compound	space group	theory	calculated band gap [eV]
TaV2B4S	P-6m2, hexagonal	r2SCAN meta-GGA	0.00